DFT results

According to rev-vdW-DF2, CaSn2ZnO4 (P4mm) has a cell volume V of 122.0 Å³ and a number of atoms in the cell of 8.
At the r2SCAN meta-GGA level, NaNi3SnS2 (R-3m) shows a cell volume V (hexagonal axes) of 371.9 Å³ and a number of atoms in the cell of 21.
At the DFT-LDA level, ZrSe5 (Cmcm) shows a cell volume V of 594.3 Å³ and a number of atoms in the cell of 24.
At the SevenNet-l3i5 (machine-learned potential) level, Zr2AuNiCu2In2 (P-4m2) shows a cell volume V (8 atoms) of 138.2 Å³.
According to r2SCAN+U, zircon-type CaCrO4 has a cell volume V of 326.9 Å³ and a number of formula units Z of 4.
According to r2SCAN meta-GGA, HgF2 (P4/mmm) has a cell volume V of 262.8 Å³, a number of formula units Z of 6 and a volume per atom of 14.60 Å³.
At the vdW-DF-cx level, CuZn2GaTe4 (I-42m) shows a cell volume V of 447.2 Å³ and a number of atoms in the cell of 16.
At the r2SCAN+rVV10 level, Ag2HgF4 (Pbam) shows a cell volume V of 205.8 Å³ and a number of atoms in the cell of 14.
According to TM, Sc2CSb (P63/mmc) has a cell volume V of 141.6 Å³ and a number of formula units Z of 2.
According to DFT (PBEsol), CaFePN (P4/nmm) has a cell volume V (8 atoms) of 105.1 Å³.
According to DFT-LDA, Pd3C (P6322) has a cell volume V (Z = 2) of 99.66 Å³ and a volume per atom of 12.46 Å³.
At the DFT-LDA level, Ru2Si (Fm-3m) shows a cell volume V of 169.4 Å³ and a number of formula units Z of 4.